First-principles data

At the DFT-r2SCAN level, Mg3Lu2O6 (space group R3m, No. 160) shows a unit cell volume (hexagonal axes, 33 atoms) of 434.6 Å³. According to r2SCAN+rVV10, RhC2O5 (space group P2_1/c, No. 14) has a volume of the unit cell (64 atoms) of 819.2 Å³.